Computed values

r²SCAN run on Sr4IrGa3 (Pmm2) finished: formation energy = -0.5 eV per atom